Simulation summary

AlLaLi<sub>2</sub>O<sub>4</sub> (P3<sub>1</sub>21, No. 152) by HSE06 => net moment 0.00 μB/atom
Al<sub>16</sub>Rh<sub>3</sub> (Ccce, No. 68) by r2SCAN => plasma frequency 2.53 eV, rms Fermi velocity 4.54 ×10⁵ m/s, resistivity times mean free path 37.0 ×10⁻¹⁶ Ω m², lowest plasma frequency 2.20 eV, highest plasma frequency 2.75 eV, resistivity times mean free path along best axis 31.6 ×10⁻¹⁶ Ω m²
PtRh<sub>5</sub>Ta<sub>2</sub> (Pbam, No. 55) by r2SCAN => colour CIELAB (L*) 82, colour CIELAB (a*) 0.00, colour CIELAB (b*) 1, colour CIELAB (C*) 1
Ir<sub>3</sub>YbB<sub>2</sub> (P6/mmm, No. 191) by r2SCAN => unscreened plasma energy of free electrons 3.26 eV, least unscreened plasma energy over polarisations 3.16 eV, lowest plasmon 20.16 eV, sunlight absorbed by an opaque piece 51 %, daylight through a 10 nm film 25 %, width of hyperbolic range 0.00 eV
Rh<sub>5</sub>FeSc<sub>6</sub> (Immm, No. 71) by r2SCAN => states at the Fermi level per eV per atom of its element (Sc 3d) 0.19, states at the Fermi level per eV per atom of its element (Fe 3d) 0.32, states at the Fermi level per eV per atom of its element (Rh 4d) 0.13
InSc<sub>4</sub>CdO<sub>8</sub> (F-43m, No. 216) by r2SCAN => volume 13.2 Å³/atom
Cu<sub>3</sub>Ta (Fm-3m, No. 225) by PET-MAD-S 1.6 (machine-learned potential) => bulk modulus 184 GPa
zinc oxide, (F<sub>O</sub> + Va<sub>Zn</sub>) complex by HSE06 => binding energy (positive if they attract) (Fermi level at the valence band's top) 0.61 eV, binding energy (positive if they attract) (Fermi level at mid-gap) 1.66 eV, binding energy (positive if they attract) (Fermi level at the conduction band's bottom) 1.66 eV, binding energy (positive if they attract) (between neutral defects) 3.11 eV
Sn<sub>2</sub>AgSbTe<sub>4</sub> (P2/m, No. 10) by r²SCAN+rVV10 => permittivity at 633 nm (ε1) -12, permittivity at 633 nm (ε2) 26
Cu<sub>4</sub>CsSe<sub>3</sub> (P4/mmm, No. 123) by r2SCAN => width of hyperbolic range 0.07 eV, mean interband ε2 from 800 to 2500 nm 2.4
ordered TiTe<sub>0.5</sub>S<sub>1.5</sub> (Pm, No. 6) by r²SCAN+rVV10 => states at the Fermi level 0.24 per eV per atom
Ag<sub>2</sub>Ba<sub>3</sub> (I4/mmm, No. 139) by r²SCAN+rVV10 => calculated band gap 0.00 eV
Pt<sub>3</sub>Nd<sub>7</sub> (P6<sub>3</sub>mc, No. 186) by r2SCAN => shear modulus 16.6 GPa, Young's modulus 45.3 GPa, Poisson ratio 0.36, density 9.14 g/cm³, hydrostatic bulk modulus 54.9 GPa, universal anisotropy index 0.08
I4/mmm In(101)/I4/mmm SnF<sub>4</sub>(001) stack by r²SCAN+rVV10 (remark: this method failed a lab check: work of separation) => work of separation 0.508 J/m²
TiScN<sub>2</sub> (I4<sub>1</sub>/amd, No. 141) by r2SCAN => energy of formation -2.04 eV/atom
SnPuNa<sub>2</sub>Se<sub>4</sub> (P2/m, No. 10) by r²SCAN+rVV10 => states at Fermi level with spin-orbit coupling 0.65 per eV per atom
Cu(111) on Na<sub>2</sub>O(110) (antifluorite type) by r²SCAN+rVV10 => spacing 2.38 Å
MgBa<sub>2</sub>C<sub>6</sub>O<sub>6</sub>N<sub>6</sub> (R-3, No. 148) by r2SCAN => mean phonon frequency (Ba) 98 cm-1, mean phonon frequency (Mg) 290 cm-1, mean phonon frequency (C) 986 cm-1, mean phonon frequency (O) 517 cm-1, mean phonon frequency (N) 716 cm-1
Mn<sub>3</sub>ScB<sub>2</sub> (P6/mmm, No. 191) by r2SCAN => states at the Fermi level per eV per atom of its element (Sc 3d) 0.57, states at the Fermi level per eV per atom of its element (Mn 3d) 0.57, states at the Fermi level per eV per atom of its element (B 2p) 0.14
Cr<sub>4</sub>BiRbO<sub>14</sub> (P2<sub>1</sub>/c, No. 14) by r2SCAN => energy of formation -1.79 eV/atom
MgCd4Ge2Te4Se3 (P3m1) by r²SCAN+rVV10 => net moment 0.00 μB/atom
ZnIrW (P4/nmm, No. 129) by r2SCAN => interband ε2 (3 eV) 24, interband ε2 (5 eV) 17
Al<sub>4</sub>BaO<sub>7</sub> (Pnma, No. 62) by r2SCAN => shear modulus 35.1 GPa, Young's modulus 81.1 GPa, Poisson ratio 0.15, density 3.66 g/cm³, hydrostatic bulk modulus 38.0 GPa, universal anisotropy index 0.36
AgPdMg<sub>2</sub> (P4/mmm, No. 123) by r2SCAN => permittivity at 633 nm (ε1) -12, permittivity at 633 nm (ε2) 4.1